Crystal & Symmetry & Functional & Result \\
\hline
SrCaZnGa & Amm2 & r²SCAN & unit cell volume 227.1 Å³; number of atoms in the cell 8 \\
orthorhombic AuCu$_{2}$GeTe$_{4}$ & Ama2 & r²SCAN & volume of the unit cell (32 atoms) 879.0 Å³; volume per atom 27.47 Å³ \\